Task: estimate the r²SCAN result for MgY2La8 in C2/m.
Answer: energy above hull (E_hull) 70 meV per atom, E_coh 3.72 eV per atom, density of states at the Fermi level 1.34 per eV per atom, unrenormalised electronic heat capacity coefficient 34.8 mJ/(mol K²) and density 5.49 g/cm^3

Q: What does r²SCAN give for Co8Mg in I4/mmm?
A: The energy above hull (E_hull) is 74 meV per atom, the E_coh is 4.32 eV per atom, the density of states at the Fermi level is 0.60 per eV per atom, the unrenormalised electronic heat capacity coefficient is 12.78 mJ/(mol K²) and the density is 8.02 g/cm^3.

Task: estimate the r²SCAN result for Pb2Mg3Ra in C2/m.
Answer: energy above hull (E_hull) 11 meV per atom, E_coh 2.42 eV per atom, density of states at the Fermi level 0.25 per eV per atom, unrenormalised electronic heat capacity coefficient 3.60 mJ/(mol K²), density 6.34 g/cm^3 and formation energy per atom including spin-orbit coupling -0.396 eV per atom

Task: estimate the r²SCAN result for Au3O4 in P2_1/c.
Answer: energy above hull (E_hull) 50 meV per atom, E_coh 3.18 eV per atom, density of states at the Fermi level 0.37 per eV per atom, unrenormalised electronic heat capacity coefficient 6.09 mJ/(mol K²), density 11.11 g/cm^3 and formation energy per atom including spin-orbit coupling -0.113 eV per atom

Task: estimate the r²SCAN+rVV10 result for C3N in Cmmm.
Answer: energy above hull (E_hull) 18 meV per atom, E_coh 6.97 eV per atom, density of states at the Fermi level 0.003 per eV per atom, unrenormalised electronic heat capacity coefficient 0.032 mJ/(mol K²) and density 1.68 g/cm^3

Q: What does r²SCAN give for Ga3Au4 in I4/mmm?
A: The energy above hull (E_hull) is 59 meV per atom, the E_coh is 3.31 eV per atom, the density of states at the Fermi level is 0.21 per eV per atom, the unrenormalised electronic heat capacity coefficient is 3.50 mJ/(mol K²), the density is 13.63 g/cm^3 and the formation energy per atom including spin-orbit coupling is -0.145 eV per atom.

Q: What does r²SCAN give for Al7Cu5La in Imm2?
A: The energy above hull (E_hull) is 12 meV per atom, the E_coh is 4.09 eV per atom, the density of states at the Fermi level is 0.25 per eV per atom, the unrenormalised electronic heat capacity coefficient is 7.5 mJ/(mol K²) and the density is 5.44 g/cm^3.

Task: estimate the r²SCAN result for Al7PdCa2 in P-4m2.
Answer: energy above hull (E_hull) 77 meV per atom, E_coh 3.72 eV per atom, density of states at the Fermi level 0.31 per eV per atom, unrenormalised electronic heat capacity coefficient 7.3 mJ/(mol K²) and density 3.09 g/cm^3

Task: estimate the r²SCAN result for RuY3Ba in P6_3/mmc.
Answer: energy above hull (E_hull) 58 meV per atom, E_coh 4.32 eV per atom, density of states at the Fermi level 0.79 per eV per atom, unrenormalised electronic heat capacity coefficient 9.35 mJ/(mol K²) and density 4.94 g/cm^3

Q: What does r²SCAN give for Ni6Sc12Ge in Im-3?
A: The energy above hull (E_hull) is 31 meV per atom, the E_coh is 4.63 eV per atom, the density of states at the Fermi level is 1.15 per eV per atom, the unrenormalised electronic heat capacity coefficient is 51.7 mJ/(mol K²) and the density is 4.48 g/cm^3.

Task: estimate the r²SCAN result for Al2PtPd2 in Cmc2_1.
Answer: energy above hull (E_hull) 74 meV per atom, E_coh 5.08 eV per atom, density of states at the Fermi level 0.30 per eV per atom, unrenormalised electronic heat capacity coefficient 3.50 mJ/(mol K²), density 10.43 g/cm^3 and formation energy per atom including spin-orbit coupling -0.854 eV per atom

Task: estimate the r²SCAN result for RuAsO4 in I4_1md.
Answer: energy above hull (E_hull) 40 meV per atom, E_coh 4.60 eV per atom, density of states at the Fermi level 0.09 per eV per atom, unrenormalised electronic heat capacity coefficient 1.26 mJ/(mol K²) and density 6.58 g/cm^3

Q: What does r²SCAN give for MnZn2CuSe4 in I-42m?
A: The energy above hull (E_hull) is 39 meV per atom, the E_coh is 3.20 eV per atom, the density of states at the Fermi level is 0.34 per eV per atom, the unrenormalised electronic heat capacity coefficient is 6.48 mJ/(mol K²) and the density is 5.21 g/cm^3.

Task: estimate the r²SCAN+rVV10 result for Tl5Ca3Br12 in P-62m.
Answer: energy above hull (E_hull) 30 meV per atom, E_coh 3.33 eV per atom, density of states at the Fermi level 0.34 per eV per atom, unrenormalised electronic heat capacity coefficient 16.2 mJ/(mol K²), density 5.41 g/cm^3 and formation energy per atom including spin-orbit coupling -1.472 eV per atom

Q: What does r²SCAN give for Ga2IrZr6 in P-62m?
A: The energy above hull (E_hull) is 31 meV per atom, the E_coh is 5.79 eV per atom, the density of states at the Fermi level is 1.13 per eV per atom, the unrenormalised electronic heat capacity coefficient is 24.03 mJ/(mol K²), the density is 7.91 g/cm^3 and the formation energy per atom including spin-orbit coupling is -0.579 eV per atom.

Q: What does r²SCAN+U give for Pu2RbCs3Br9 in C2/m?
A: The energy above hull (E_hull) is 15 meV per atom, the density of states at the Fermi level is 0.43 per eV per atom, the unrenormalised electronic heat capacity coefficient is 15.0 mJ/(mol K²), the density is 4.16 g/cm^3 and the DOS at the Fermi level (SOC included) is 0.44 per eV per atom.

When Al3Dy (phase not stated) is measured, the density is 5.267 g/cm³ (X-ray density).
Q: What does r²SCAN give for Al3Dy in R-3m?
A: The energy above hull (E_hull) is 0.0 meV per atom, the density of states at the Fermi level is 0.29 per eV per atom, the unrenormalised electronic heat capacity coefficient is 2.76 mJ/(mol K²) and the density is 5.27 g/cm^3.

Q: What does r²SCAN give for Sn2Pt3Sb in Cmcm?
A: The energy above hull (E_hull) is 1 meV per atom, the E_coh is 4.90 eV per atom, the density of states at the Fermi level is 0.39 per eV per atom, the unrenormalised electronic heat capacity coefficient is 5.52 mJ/(mol K²), the density is 12.79 g/cm^3 and the formation energy per atom including spin-orbit coupling is -0.516 eV per atom.

Q: What does r²SCAN give for V4SiSe8 in F-43m?
A: The energy above hull (E_hull) is 40 meV per atom, the E_coh is 4.20 eV per atom, the density of states at the Fermi level is 0.06 per eV per atom, the unrenormalised electronic heat capacity coefficient is 1.9 mJ/(mol K²) and the density is 5.32 g/cm^3.

Task: estimate the r²SCAN result for FeIrP in F-43m.
Answer: energy above hull (E_hull) 204 meV per atom, E_coh 5.36 eV per atom, density of states at the Fermi level 0.56 per eV per atom, unrenormalised electronic heat capacity coefficient 3.96 mJ/(mol K²), density 11.57 g/cm^3 and formation energy per atom including spin-orbit coupling -0.287 eV per atom

Task: estimate the r²SCAN result for Co7As4 in Amm2.
Answer: energy above hull (E_hull) 151 meV per atom, E_coh 4.05 eV per atom, density of states at the Fermi level 0.34 per eV per atom, unrenormalised electronic heat capacity coefficient 8.8 mJ/(mol K²) and density 8.66 g/cm^3

Q: What does r²SCAN give for Al6PdRhSr2 in R-3m?
A: The energy above hull (E_hull) is 60 meV per atom, the E_coh is 4.04 eV per atom, the density of states at the Fermi level is 0.40 per eV per atom, the unrenormalised electronic heat capacity coefficient is 9.5 mJ/(mol K²) and the density is 4.21 g/cm^3.

Task: estimate the r²SCAN result for Ni9Ti2Zr in R3m.
Answer: energy above hull (E_hull) 19 meV per atom, E_coh 5.18 eV per atom, density of states at the Fermi level 0.29 per eV per atom, unrenormalised electronic heat capacity coefficient 8.3 mJ/(mol K²) and density 8.34 g/cm^3

Task: estimate the r²SCAN result for CaPdIn5 in P4/mmm.
Answer: energy above hull (E_hull) 13 meV per atom, E_coh 3.06 eV per atom, density of states at the Fermi level 0.35 per eV per atom, unrenormalised electronic heat capacity coefficient 5.74 mJ/(mol K²) and density 7.19 g/cm^3

Q: What does r²SCAN give for Au5Ag6Sb in C2/m?
A: The energy above hull (E_hull) is 64 meV per atom, the E_coh is 3.08 eV per atom, the density of states at the Fermi level is 0.30 per eV per atom, the unrenormalised electronic heat capacity coefficient is 8.5 mJ/(mol K²), the density is 13.47 g/cm^3 and the formation energy per atom including spin-orbit coupling is -0.003 eV per atom.

Q: What does r²SCAN give for Ag4MgSr2Ge3 in P-4m2?
A: The energy above hull (E_hull) is 104 meV per atom, the E_coh is 3.15 eV per atom, the density of states at the Fermi level is 0.44 per eV per atom, the unrenormalised electronic heat capacity coefficient is 10.4 mJ/(mol K²) and the density is 6.37 g/cm^3.

Task: estimate the r²SCAN+rVV10 result for Ag2ICl6 in C2/c.
Answer: energy above hull (E_hull) 40 meV per atom, E_coh 2.21 eV per atom, density of states at the Fermi level 0.36 per eV per atom, unrenormalised electronic heat capacity coefficient 7.74 mJ/(mol K²), density 3.68 g/cm^3 and formation energy per atom including spin-orbit coupling -0.474 eV per atom

Task: estimate the r²SCAN result for Y4GeN3 in P6_3/mmc.
Answer: energy above hull (E_hull) 75 meV per atom, E_coh 5.98 eV per atom, density of states at the Fermi level 0.14 per eV per atom, unrenormalised electronic heat capacity coefficient 2.56 mJ/(mol K²) and density 5.78 g/cm^3

Task: estimate the r²SCAN result for Ga2In2Au3 in C2/m.
Answer: energy above hull (E_hull) 90 meV per atom, E_coh 3.14 eV per atom, density of states at the Fermi level 0.33 per eV per atom, unrenormalised electronic heat capacity coefficient 5.46 mJ/(mol K²), density 10.94 g/cm^3 and formation energy per atom including spin-orbit coupling -0.191 eV per atom

Q: What does r²SCAN give for Pt4CuS8 in R-3m?
A: The energy above hull (E_hull) is 78 meV per atom, the E_coh is 4.23 eV per atom, the density of states at the Fermi level is 0.18 per eV per atom, the unrenormalised electronic heat capacity coefficient is 5.5 mJ/(mol K²), the density is 7.37 g/cm^3 and the formation energy per atom including spin-orbit coupling is -0.368 eV per atom.

Q: What does r²SCAN give for Ga3HfSc5 in P6_3/mcm?
A: The energy above hull (E_hull) is 37 meV per atom, the E_coh is 4.39 eV per atom, the density of states at the Fermi level is 0.78 per eV per atom, the unrenormalised electronic heat capacity coefficient is 16.47 mJ/(mol K²), the density is 5.62 g/cm^3 and the formation energy per atom including spin-orbit coupling is -0.501 eV per atom.

Task: estimate the r²SCAN result for GaIr5Zr2 in Pbam.
Answer: energy above hull (E_hull) 0.0 meV per atom, E_coh 7.08 eV per atom, density of states at the Fermi level 0.50 per eV per atom, unrenormalised electronic heat capacity coefficient 9.44 mJ/(mol K²), density 16.17 g/cm^3 and formation energy per atom including spin-orbit coupling -0.832 eV per atom